Calculated properties

We ran Boltzmann equation in PET-MAD (on a structure that the potential relaxed and DFT didn't) on LiAlSi4 (I41/a) (temperature: 300) and found that its MFP below which phonons contribute 50% of κ_lat at 300 K (ML potential, BTE) is 100.5 nm.
We ran Boltzmann equation in PET-OMAD (on a structure that the potential relaxed and DFT didn't) on MgGeN2 (I-42d) (temperature: 300) and found that its MFP below which phonons contribute 50% of κ_lat at 300 K (ML potential, BTE) is 179.0 nm.
When Na3CuO2 (Ibam) (temperature: 300) is calculated with Boltzmann equation in PET-MAD (on a structure that the potential relaxed and DFT didn't), the MFP below which phonons contribute 50% of κ_lat at 300 K (ML potential, BTE) is 14.4 nm.
We ran Boltzmann equation in PET-MAD (on a structure that the potential relaxed and DFT didn't) on Bi2Ga2Se5 (P-3m1) (temperature: 300) and found that its MFP below which phonons contribute 50% of κ_lat at 300 K (ML potential, BTE) is 28.9 nm.
We ran Boltzmann equation in PET-OMAD (on a structure that the potential relaxed and DFT didn't) on FeAs2 (Pnnm) (temperature: 300) and found that its MFP below which phonons contribute 50% of κ_lat at 300 K (ML potential, BTE) is 45.3 nm.
We ran Boltzmann equation in PET-MAD (on a structure that the potential relaxed and DFT didn't) on CdGeP2O8 (C2/m) (temperature: 300) and found that its MFP below which phonons contribute 50% of κ_lat at 300 K (ML potential, BTE) is 8.2 nm.
We ran Boltzmann equation in PET-MAD (on a structure that the potential relaxed and DFT didn't) on Ti3Ru2CuSb3 (Imm2) (temperature: 300) and found that its MFP below which phonons contribute 50% of κ_lat at 300 K (ML potential, BTE) is 59.2 nm.
When chalcopyrite CuAlTe2 (temperature: 300) is calculated with Boltzmann equation in PET-MAD (on a structure that the potential relaxed and DFT didn't), the MFP below which phonons contribute 50% of κ_lat at 300 K (ML potential, BTE) is 207.3 nm.